{"compound": "V2AlC(0001)/ZnGa2O4(111) interface", "method": "r2SCAN+rVV10 with HSE06 band edges", "remark": "this method failed a lab check: a barrier's change between two metals on one substrate", "electron barrier [eV]": -0.13, "hole barrier [eV]": 4.55}
{"compound": "GeSb4S7", "space_group": "#11", "system": "small electron polaron", "method": "r2SCAN+rVV10", "remark": "no self-trapped carrier was found", "trapping energy [eV]": 0.00}
{"compound": "Ba2PtGa3", "space_group": "#25", "method": "r2SCAN", "elastic constant (C44) [GPa]": 17.4, "elastic constant (C55) [GPa]": 18.3, "elastic constant (C66) [GPa]": 21.6}
{"compound": "Ta5Cr4Rh", "space_group": "#123", "method": "r2SCAN", "permittivity at 633 nm (ε1)": 8.6, "permittivity at 633 nm (ε2)": 27}
{"compound": "AgSn2As3", "space_group": "#9", "method": "HSE06 with spin–orbit coupling", "undoped conductivity over relaxation time (300 K) [×10¹⁸ per Ω m s]": 0.58, "undoped conductivity over relaxation time (600 K) [×10¹⁸ per Ω m s]": 2.1, "undoped conductivity over relaxation time (900 K) [×10¹⁸ per Ω m s]": 4.3}
{"compound": "Cu4TiS4", "space_group": "#121", "method": "r2SCAN", "vibrational free energy (50 K) [meV/atom]": 38, "vibrational free energy (100 K) [meV/atom]": 35, "vibrational free energy (200 K) [meV/atom]": 18, "vibrational free energy (298 K) [meV/atom]": -8, "vibrational free energy (600 K) [meV/atom]": -132, "vibrational free energy (1000 K) [meV/atom]": -354}
{"compound": "La4GeTe3", "space_group": "#65", "method": "r2SCAN+rVV10", "magnetic moment [μB per atom]": 0.00}
{"compound": "Pm-3n V3Sn(110) on I-42d CuAlSe2(101)", "method": "r2SCAN+rVV10 with HSE06 band edges", "remark": "this method failed a lab check: a barrier's change between two metals on one substrate", "electron barrier [eV]": 1.18, "hole barrier [eV]": 1.13}
{"compound": "HfGa2Al", "space_group": "#119", "method": "r2SCAN", "mean interband ε2 from 800 to 2500 nm": 13}
{"compound": "SrCu3S2O2", "space_group": "#38", "method": "LDA+U", "density of states within about 0.4 eV of the Fermi level [states/eV per atom]": 0.307}
{"compound": "BaNb7O9", "space_group": "#123", "system": "Cd(Nb) defect (site 1 of 3), 1 out of 14", "method": "SevenNet-0 (machine-learned potential)", "substitution energy [eV]": 2.13}
{"compound": "YAuO2", "space_group": "#166", "method": "r2SCAN", "volume [Å³ per atom]": 16.5}